Simulation summary

Within r2SCAN, Hf4FeNiP2 (space group Pm) is found to have a slope of ln(magnetic moment) vs. ln(volume) of 2.06 and a bulk modulus −V(∂P/∂V) of 164 GPa.
Within r²SCAN with HSE06 band edges, the point defect H_i in Bi2(SO4)(TeO3)2 (space group C2/c) (at the allowed chemical potentials that minimize its formation energy) is found to have an energy of defect formation with the Fermi level at the gap centre of 0.39 eV.
NbMoNi14 (space group P4/mmm) was studied in r2SCAN, where its E_form equals -0.04 eV per atom.
Within r2SCAN, KZn2(BO3)Br2 (space group R32) is found to have an atomic volume of 22.4 Å^3/atom.
Within r2SCAN, CaInF6 (space group Fm-3m) (remark: may be too low, without LO-TO splitting) is found to have an ω_max of 540 cm^-1.
Zr2TiCu (space group P4/mmm) was studied in SOGGA, where its E_form equals -0.07 eV per atom.
AlSb/In0.5625Ga0.4375Sb on In0.0625Al0.9375Sb(001) was studied in HSE06 + SOC, where its conduction-band offset (In0.5625Ga0.4375Sb minus AlSb) equals -0.693 eV, its valence-band offset (AlSb minus In0.5625Ga0.4375Sb) equals -0.578 eV, its calculated band gap of AlSb equals 1.504 eV and its calculated band gap of In0.5625Ga0.4375Sb equals 0.233 eV.
TiNi2Pt2 (space group P2/c) (superlattice with 2/2 periodicity) was studied in r2SCAN, where its crystal density equals 13.53 g cm⁻³, its average distance from each atom to its closest neighbor equals 2.590 angstrom, its unit cell dimension a equals 11.04 angstrom, its b equals 5.361 angstrom, its lattice constant c equals 4.644 angstrom and its ∠(a, c) of the conventional cell equals 97.25 °.
Na4Li8Sn3Sb (space group Pm-3m) was studied in r2SCAN, where its magnetization M equals 0.00 Bohr magnetons per atom.
RhIrIn2 (space group Fm-3m) was studied in r²SCAN, with independent particles, where its imaginary part of the film's refractive index at 193 nm equals 1.96, its refractive index n of the film at 193 nm equals 2.62 and its thickness needed to block 193 nm light to OD 3 equals 52 nm.
BaAuS6 (space group P-1) was studied in r²SCAN+rVV10 (remark: may be too low, without LO-TO splitting), where its ω_max equals 560 cm^-1.
Ti4NiRu3 (space group Pmmm) was studied in r2SCAN, where its ⟨V_Bader⟩(Ti) equals 9.4 Å^3, its ⟨V_Bader⟩(Ni) equals 16.1 Å^3 and its ⟨V_Bader⟩(Ru) equals 20.0 Å^3.
Within BEEF-vdW, NaBrF2 (space group P6_3/mmc) (uniaxial [0001] strain of -1.5%) is found to have an atomic volume of 19.4 Å^3/atom.
Within r2SCAN, TiVMn2 (space group P4/mmm) is found to have an interband contribution to ε_2 at 0.5 eV of 50, an interband contribution to ε_2 at 0.75 eV of 40, an interband contribution to ε_2 at 1 eV of 34, an interband contribution to ε_2 at 1.25 eV of 26, an interband contribution to ε_2 at 1.5 eV of 22 and an interband contribution to ε_2 at 2 eV of 17.
ordered Cd0.25Hg0.5Zn0.25S (space group C2) was studied in optB88-vdW (remark: doubtful: it includes the strain energy of another functional's geometry), where its energy relative to the ordered I-42m structure equals -2.138 meV/atom.
LaAgSb (space group P6_3/mmc) was studied in r²SCAN+rVV10, where its principal component of the electric field gradient at the silver site equals -4.68 ×10²¹ V/m², its asymmetry parameter of the electric field gradient at Ag equals 0.00, its principal component of the electric field gradient at the antimony site equals -8.51 ×10²¹ V/m², its asymmetry parameter of the electric field gradient at Sb equals 0.00, its magnitude of the Sb quadrupole coupling constant equals 112 MHz and its max. NQR freq. (Sb) equals 33.5 MHz.
BaPdRuO6 (space group P312) was studied in r2SCAN, where its interband contribution to ε_2 at 0.5 eV equals 4.2, its interband contribution to ε_2 at 0.75 eV equals 1.2, its interband contribution to ε_2 at 1 eV equals 1.7, its interband contribution to ε_2 at 1.25 eV equals 4.2, its interband contribution to ε_2 at 1.5 eV equals 3.3 and its interband contribution to ε_2 at 2 eV equals 7.4.
ordered CoNiAs0.25P0.75 (space group I4mm) was studied in PBEsol, where its softest optical mode frequency at q = 0 (negative if unstable) equals 47.59 cm^-1.
K2CuH2F8 (space group P2_1/c) was studied in r2SCAN, where its C46 equals 1.2 GPa.
CaLaFeTaO6 (space group Pc) was studied in r²SCAN+U, where its square root of the per-axis mean-square displacement (MSD) of Ca at 298 K equals 0.090 angstrom, its square root of the per-axis mean-square displacement (MSD) of La at 298 K equals 0.078 angstrom, its square root of the per-axis mean-square displacement (MSD) of Fe at 298 K equals 0.072 angstrom, its square root of the per-axis mean-square displacement (MSD) of Ta at 298 K equals 0.061 angstrom and its square root of the per-axis mean-square displacement (MSD) of O at 298 K equals 0.087 angstrom.
CsNaSb (space group I4/mmm) was studied in r²SCAN+rVV10, where its electron mass m* in the basal (ab) plane equals 0.27 m_e and its c-axis electron effective mass equals 0.32 m_e.
Within r2SCAN, Sr2RuNbO6 (space group P4/mbm) (remark: the magnetic order is undecided) is found to have a magnetization M of 0.12 Bohr magnetons per atom.
RbCaSb (space group P4/nmm) was studied in DD-r²SCANH with spin-orbit coupling, where its calculated E_g equals 2.73 eV.
Within r2SCAN, YPtZn2Ga (space group Imm2) is found to have an absorption cross section per particle volume (C_abs/V) for a small sphere immersed in water, 400 to 700 nm of 20 μm²/μm³ and an absorption cross section per particle volume (C_abs/V) for a small sphere immersed in water, 700 to 1350 nm of 4.1 μm²/μm³.